Simulation summary

Within r2SCAN+rVV10, Sr4PbCl10 [I4/m, #87] is found to have a basal-plane hole effective mass of 8.2 m_0 and a m_h* along c of 1.3 m_0. Cs2NiAs2 [Cmcm, #63] was studied in r2SCAN+rVV10, where its m_h* along c equals 1.3 m_0 and its a-axis hole mass m_h,a equals 23 m_0. Within r2SCAN, CaCd5O6 [C2/m, #12] is found to have an effective hole mass along a direction tilted 8° from the normal to the a–b plane of 1.1 m_0, a hole effective mass at 8 degrees from the crystallographic a direction of 1.3 m_0 and a hole effective mass along the b axis of 2.0 m_0. Within r2SCAN, Ag2O(SeO4) [Pnnm, #58] is found to have an a-axis hole mass m_h,a of 0.63 m_0, a m_h* along c of 2.4 m_0 and a hole effective mass along the b axis of 4.4 m_0. Within r2SCAN+rVV10, NaGdIn2Br6 [C2, #5] is found to have a hole effective mass at 3° from [101] of 1.7 m_0, a hole effective mass at 4° from [10−1] of 14 m_0 and a hole effective mass along the b axis of 18 m_0. Within r2SCAN+rVV10, NbHTe2 [R3m] is found to have a basal-plane hole effective mass of 0.46 m_0 and a m_h* along c of 1.7 m_0. Within r2SCAN, BaAg2SiS4 [I222] is found to have an a-axis hole mass m_h,a of 0.40 m_0, a hole effective mass along the b axis of 0.47 m_0 and a m_h* along c of 0.66 m_0. KTaS5 [P21/c, #14] was studied in r2SCAN, where its hole effective mass along the b axis equals 1.0 m_0, its hole eff. mass (3° from c) equals 5.3 m_0 and its effective mass of holes at 3° to the bc-plane normal equals 44 m_0. Na2Ca3Cl8 [C2/m, #12] was studied in r2SCAN+rVV10, where its effective mass of holes at 19° to the bc-plane normal equals 2.0 m_0, its hole effective mass along the b axis equals 9.0 m_0 and its hole eff. mass (19° from c) equals 15 m_0. Within r2SCAN+U+rVV10, CsMn2SnBr8 [P-3, #147] is found to have a basal-plane hole effective mass of 9.3 m_0 and a m_h* along c of 3.8 m_0. Within r2SCAN+rVV10, C16H36I8N4O4Pb3 [P-1, #2] is found to have a hole effective mass at 4° from the b axis of 1.3 m_0, a hole effective mass at 20° from [101] of 4.1 m_0 and a hole effective mass at 21° from [11−1] of 9.1 m_0. MnVSb2O8 [Cmmm, #65] was studied in r2SCAN+U, where its hole effective mass along the b axis equals 6.4 m_0, its a-axis hole mass m_h,a equals 7.0 m_0 and its m_h* along c equals 16 m_0. Ruddlesden–Popper Ca3Mn2O7 [Cmc21, #36] was studied in r2SCAN+U, where its hole effective mass along the b axis equals 7.1 m_0, its m_h* along c equals 7.4 m_0 and its a-axis hole mass m_h,a equals 8.7 m_0. Within r2SCAN+rVV10, Ba2InSbTe5 [Cmc21, #36] is found to have an a-axis hole mass m_h,a of 0.31 m_0, a m_h* along c of 0.36 m_0 and a hole effective mass along the b axis of 5.4 m_0. Ca3WO6 [R-3, #148] was studied in r2SCAN, where its basal-plane hole effective mass equals 4.8 m_0 and its m_h* along c equals 6.7 m_0. CuFe2Cl6 [Cc, #9] was studied in r2SCAN+U+rVV10, where its effective mass of holes at 2° to the bc-plane normal equals 13 m_0, its hole effective mass along the b axis equals 13 m_0 and its hole eff. mass (2° from c) equals 36 m_0.